* HfAu$_3$ [I4/mmm]: DFT (r2SCAN) width of hyperbolic range 0.00 eV, mean interband ε2 from 800 to 2500 nm 32
* MgAl [Cmcm]: DFT (r2SCAN) width of hyperbolic range 0.00 eV, mean interband ε2 from 800 to 2500 nm 55
* YNiZn11 [C2/m]: DFT (r2SCAN) width of hyperbolic range 0.00 eV, mean interband ε2 from 800 to 2500 nm 45
* Ag4Mg2ScLa [R-3m]: DFT (r2SCAN) width of hyperbolic range 0.00 eV, mean interband ε2 from 800 to 2500 nm 25
* Sc$_2$SbTe [R3m]: r2SCAN+rVV10 width of hyperbolic range 0.23 eV, mean interband ε2 from 800 to 2500 nm 11
* LaScRh$_2$Ga$_2$ [P$\bar{3}$m1]: DFT (r2SCAN) width of hyperbolic range 0.00 eV, mean interband ε2 from 800 to 2500 nm 33
* La$_3$Mg$_3$IrPt$_2$ [P$\bar{6}$2m]: DFT (r2SCAN) width of hyperbolic range 0.00 eV, mean interband ε2 from 800 to 2500 nm 42
* Hf$_2$Mn [P$\bar{3}$m1]: DFT (r2SCAN) width of hyperbolic range 0.00 eV, mean interband ε2 from 800 to 2500 nm 54
* SrAg2O3 [Pmmn]: DFT (r2SCAN) width of hyperbolic range 2.52 eV, mean interband ε2 from 800 to 2500 nm 0.20
* ordered Zr$_{0.5}$Ti$_{0.5}$As [P6$_3$mc]: DFT (r2SCAN) width of hyperbolic range 0.00 eV, mean interband ε2 from 800 to 2500 nm 37
* Ba$_2$Zn$_3$In [Fmmm]: DFT (r2SCAN) width of hyperbolic range 0.00 eV, mean interband ε2 from 800 to 2500 nm 32
* Ca$_2$Pd$_2$Pt$_2$As$_3$ [I$\bar{4}$m2]: DFT (r2SCAN) width of hyperbolic range 0.14 eV, mean interband ε2 from 800 to 2500 nm 22
* SrNi$_5$Si$_2$ [Immm]: DFT (r2SCAN) width of hyperbolic range 0.00 eV, mean interband ε2 from 800 to 2500 nm 41
* Nb3Au [Cmmm]: DFT (r2SCAN) width of hyperbolic range 0.00 eV, mean interband ε2 from 800 to 2500 nm 57
* CaY$_2$Ag$_6$ [P6/mmm]: DFT (r2SCAN) width of hyperbolic range 0.00 eV, mean interband ε2 from 800 to 2500 nm 37
* SrMg2Au2Ga2 [R-3m]: DFT (r2SCAN) width of hyperbolic range 0.00 eV, mean interband ε2 from 800 to 2500 nm 27